Calculated properties

We ran r2SCAN+rVV10 on CO2 (#136) (remark: doubtful) and found that its cell volume V is 80.95 Å³, its number of formula units Z is 2 and its volume per atom is 13.49 Å³.
We ran DFT-PBEsol on YScO3 (R3c) and found that its cell volume V (hexagonal axes) is 378.0 Å³, its number of formula units Z is 6 and its volume per atom is 12.60 Å³.